First-principles data

Within MACE-MPA-0+D3(BJ) (machine-learned potential), HfZnSc2O6 (R3) is found to have a unit cell volume (hexagonal axes) of 351.7 Å³ and a number of atoms in the cell of 30.